Bi₂O₂Te (I4/mmm, tetragonal)
functional: BEEF-vdW
volume of the unit cell: 212.9 Å³
number of formula units Z: 2

MoRh₆Ge (P4/mmm, tetragonal)
functional: DFT (PBEsol)
volume of the unit cell (Z = 1): 110.0 Å³

MgV2O6 (C2/m)
functional: PET-OMAD-S (machine-learned potential)
volume of the unit cell (Z = 2): 236.0 Å³
volume per atom: 13.11 Å³

MoSTe (Cm, monoclinic)
functional: DFT-LDA
unit cell volume: 256.6 Å³
number of formula units Z: 4
volume per atom: 21.38 Å³

HgSn₃S₄ (R3̄m, rhombohedral)
functional: MACE-MPA-0 (machine-learned potential)
cell volume (hexagonal axes): 575.7 Å³
number of formula units Z: 3
volume per atom: 23.99 Å³

AlCo₃ (R3̄m, rhombohedral)
functional: SevenNet-l3i5 (machine-learned potential)
cell volume (hexagonal axes, 36 atoms): 408.9 Å³

BaLa₂MgO₅ (Immm, orthorhombic)
functional: r2SCAN meta-GGA
volume of the conventional unit cell: 280.3 Å³
number of atoms in the cell: 18

Rb₄ClF₃ (Pm3̄m, cubic)
functional: PET-OMAD-S (machine-learned potential)
unit-cell volume (Z = 1): 211.4 Å³
volume per atom: 26.43 Å³

Rb₃GdP₂S₈ (P2₁, monoclinic)
functional: r2SCAN+rVV10
conventional cell volume (Z = 2): 734.2 Å³
volume per atom: 26.22 Å³

Ba₂Au₅Bi₃ (Ibam, orthorhombic)
functional: r2SCAN+rVV10
unit cell volume: 1090 Å³
number of atoms in the cell: 40

BaPbHf₂O₆ (Amm2, orthorhombic)
functional: SevenNet-0 (machine-learned potential)
unit-cell volume: 294.5 Å³
number of formula units Z: 2

MgPd6Ag5 (Cmmm)
functional: EAM (force field)
remark: doubtful: it relaxed to a cell whose proportions differ from the given one's by over 8%
volume of the unit cell (24 atoms): 384.5 Å³

BeMnF₄ (I4̄, tetragonal)
functional: DFT (PBE)
cell volume V (Z = 2): 244.6 Å³

SnCd₃STe₃ (P3m1, trigonal)
functional: r2SCAN meta-GGA
volume of the unit cell: 271.8 Å³
number of atoms in the cell: 8

CdHg₂S₃ (Imm2, orthorhombic)
functional: r2SCAN+rVV10
volume of the unit cell: 304.9 Å³
number of formula units Z: 2

HfNiPd (P4/nmm, tetragonal)
functional: r2SCAN meta-GGA
cell volume: 92.46 Å³
number of formula units Z: 2

Al₄SbP₃ (Amm2, orthorhombic)
functional: PET-OMat-S+D3(BJ) (machine-learned potential)
volume of the unit cell: 355.6 Å³
number of formula units Z: 2

RuIr (P4/mmm)
functional: DFT (PBE)
cell volume V: 28.17 Å³
number of atoms in the cell: 2

ZrTaAu (P4/nmm, tetragonal)
functional: PET-OMAD-S (machine-learned potential)
conventional cell volume (6 atoms): 111.9 Å³
volume per atom: 18.66 Å³

MgHg₇Te₈ (P4̄m2, tetragonal)
functional: r2SCAN+rVV10
volume of the unit cell (16 atoms): 553.3 Å³
volume per atom: 34.58 Å³

Tl₆Ge₂O₇ (P3̄, trigonal)
functional: r2SCAN meta-GGA
volume of the conventional unit cell (Z = 2): 699.9 Å³
volume per atom: 23.33 Å³

Ta₅V (P4/mmm, tetragonal)
functional: HSE06 hybrid DFT
conventional cell volume (Z = 1): 104.1 Å³

TlGdSe₂ (R3̄m, rhombohedral)
functional: r2SCAN+rVV10
unit cell volume (hexagonal axes, 12 atoms): 349.0 Å³

HfMoCu (P4/nmm, tetragonal)
functional: AM05
cell volume V (6 atoms): 94.37 Å³
volume per atom: 15.73 Å³